We ran r2SCAN+rVV10 on orthorhombic Cs$_{2}$Cd$_{3}$Te$_{4}$ [#72] and found that its ΔH$_{f}$ is -0.87 eV atom⁻¹.
We ran HSE03 on HgGa2Te2Se2 [P1] and found that its electron effective mass is 0.13 mₑ.
When Ti4VAu3 [P4/mmm] is calculated with DFT-r2SCAN, the vanadium site moment is 1.10 μB.
When triclinic Ca$_{4}$SiN$_{4}$ [#2] is calculated with r2SCAN shifted to the HSE06 gap, the static refractive index n(0) is 2.25, the ε$_{∞}$ is 5.05, the optical constant n at 589 nm is 2.37, the static electronic birefringence is 0.058, the birefringence value (Δn) at λ = 589 nm is 0.096 and the Abbe number (ν$_{d}$) is 12.
When monoclinic ordered Sn$_{0.8}$Ge$_{0.2}$S$_{0.8}$Se$_{1.2}$ [#8] is calculated with GLLB-SC, the electron effective mass is 0.42 mₑ.
We ran DFT-r2SCAN on tetragonal YNb$_{2}$Ga$_{4}$ [#139] and found that its shear modulus of elasticity is 75.4 GPa, its Young's modulus is 189 GPa, its Poisson ratio is 0.25, its volumetric mass density is 7.32 g/cm³, its modulus of hydrostatic compression is 126 GPa and its universal anisotropy factor A$_{U}$ is 0.39.
When trigonal Rb$_{2}$NaMnH$_{6}$ [#164] is calculated with HSEsol, the largest single-site spin moment (m$_{max}$) is 2.145 μB.
We ran r2SCAN+rVV10 on cubic TaAg$_{3}$Po$_{4}$ [#215] and found that its shear modulus of elasticity is 9 GPa and its Young's modulus is 23 GPa.
We ran r2SCAN+U on a neutral H vacancy in MnH2CPO6 [C2/m] (H-rich) and found that its net moment change is 1 μB.
We ran DFT-r2SCAN on cubic zinc chloroborate boracite and found that its average atomic basin volume of zinc from Bader analysis is 10.4 Å3, its average atomic basin volume of boron from Bader analysis is 1.1 Å3, its average atomic basin volume of oxygen from Bader analysis is 11.5 Å3 and its average atomic basin volume of chlorine from Bader analysis is 28.9 Å3.
We ran DFT-r2SCAN on orthorhombic HfTa$_{14}$Nb [#65] and found that its shear modulus of elasticity is 59.9 GPa, its Young's modulus is 163 GPa, its Poisson ratio is 0.36, its volumetric mass density is 16 g/cm³, its modulus of hydrostatic compression is 193 GPa and its universal anisotropy factor A$_{U}$ is 0.17.
When tetragonal CaLa$_{2}$Zn$_{3}$ [#123] is calculated with DFT-r2SCAN, the DOS near E$_{F}$ (about ±0.2 eV) is 0.754 states/eV per atom.
We ran DFT-r2SCAN on rhombohedral Ce$_{2}$Fe$_{17}$N$_{3}$ [#166] and found that its product of resistivity and electron mean free path along the least favourable axis is 37.6 ×10⁻¹⁶ Ω m² and its spin polarization of the current is 62 %.
We ran OFR2 on trigonal Mo$_{2}$Ru$_{7}$Co [#156] and found that its theoretical E$_{gap}$ is 0.00 eV.
We ran DFT-HSE06 on cubic gadolinium arsenide [#225] and found that its theoretical E$_{gap}$ is 0.00 eV.
We ran r2SCAN+rVV10 with HSE06 band edges on an orthorhombic CaTi$_{2}$O$_{4}$ (001)/rhombohedral Al$_{2}$O$_{3}$ (01-12) stack (remark: this method failed a lab check: a barrier's change between two metals on one substrate) and found that its electron barrier height is 2.72 eV and its hole barrier height is 5.48 eV.
When the (10-10) surface of CoSn [P6/mmm] (ending in CoSn over Sn and, on the other side, ending in Sn over 2 Co) is calculated with DFT-r2SCAN, the average surface energy is 1.26 J m⁻² and the average of the principal surface stresses (mean of both faces, tension positive) is 0.9 N/m.
When the V$_{\mathrm{Pt}}$ defect in tetragonal Zr$_{2}$Pt$_{2}$GaBi [#122] (in the growth regime where the defect forms most readily) is calculated with r2SCAN with HSE06 band edges (remark: further charges may be stable), the formation energy ΔE$_{f}$ with the Fermi level at the center of the bandgap is 1.57 eV.
We ran DFT-r2SCAN on monoclinic ordered NbRuSb$_{0.5}$As$_{0.5}$ [#6] and found that its atomic volume is 18.5 Å³ per atom.
We ran DFT-r2SCAN on tetragonal WPd$_{2}$Ag [#123] and found that its W 5d PDOS at E$_{F}$ (states/eV/W atom) is 0.87, its Pd 4d PDOS at E$_{F}$ (states/eV/Pd atom) is 0.24 and its Ag 4d PDOS at E$_{F}$ (states/eV/Ag atom) is 0.066.
When monoclinic CuScSe$_{2}$ [#12] is calculated with DFT-r2SCAN, the copper phonon band centre is 119 cm-1, the scandium phonon band centre is 189 cm-1 and the selenium phonon band centre is 151 cm-1.
When Sc2CoGaC [P4/mmm] is calculated with DFT-r2SCAN, the shear modulus of elasticity is 77.3 GPa, the Young's modulus is 191 GPa, the Poisson ratio is 0.24, the volumetric mass density is 5.04 g/cm³, the modulus of hydrostatic compression is 120 GPa and the universal anisotropy factor A$_{U}$ is 0.42.
We ran DFT (LDA) on beta-cristobalite SiO2 [I-42d] (+2.4% biaxial strain in the (100) plane) (remark: doubtful) and found that its directional harmonic mean hole mass ⟨1/m$_{h}$*⟩⁻¹ is 7.369 mₑ.
We ran DFT-r2SCAN on Zr5Si2As2 [Cmce] and found that its absorptive part ε$_{2}$ of the interband dielectric function averaged from 800 to 2500 nm is 39.